Simulation summary

## Mn3CuO8 in R-3m
r²SCAN+U+rVV10 results
formation enthalpy: -1.38 eV per atom

## Cu2Pr2O5 in Pbam
r2SCAN results
effective electron mass in the c direction: 1.2 m0
conduction-band effective mass along a: 1.3 m0
m_e* along b: 2.9 m0

## Ba2GeSiN4 in I-4
TASK results
calculated E_g (direct): 3.663 eV

## Pd3ZnIn2 in P4/mmm, (110) surface, 11.2 Å film
r2SCAN results
work function φ: 4.59 eV

## InScS2 in R-3m, electron carriers
r²SCAN with spin–orbit coupling results
remark: The undoped crystal's own electrons and holes change the coefficient by 10 μV/K or more up to 10¹⁸ per cm³ at 600 K and up to 10¹⁹ at 900 K, and the second set's often at heavier doping and lower temperature too. Those values, of which some even have their sign reversed, hang on the gap, and on giving electrons and holes the same relaxation time. r2SCAN usually makes a gap too narrow. HSE06 gives these bands a gap of 0.82 eV
thermopower S with 1e+18 carriers/cm³ at 300 K: -576 μV/K
thermopower S with 1e+19 carriers/cm³ at 300 K: -379 μV/K
thermopower S with 1e+20 carriers/cm³ at 300 K: -190 μV/K
thermopower S with 1e+21 carriers/cm³ at 300 K: -65 μV/K

## PdMnBi2O6 in R3
r²SCAN+U and HSE06 results
remark: signs depend on the cell's orientation
d11 coefficient: -8.2 pC/N
d14 coefficient: -2.2 pC/N
d15 coefficient: 37.0 pC/N
d22 coefficient: 19.1 pC/N
d31 coefficient: 2.1 pC/N
d33 coefficient: 17.0 pC/N

## Ti3O in P-31c
r2SCAN results
shear modulus G: 53.9 GPa
modulus of elasticity: 146 GPa
Poisson's coefficient ν: 0.35
crystallographic density D_x: 4.91 g/cm³
hydrostatic bulk modulus: 166 GPa
elastic anisotropy (universal index): 6.5

## VUCsCl6 in P312
r²SCAN+U+rVV10 results
hull distance: 101 meV/atom
crystallographic density D_x: 3.42 g/cm³
formation energy per atom including spin-orbit coupling: -1.951 eV per atom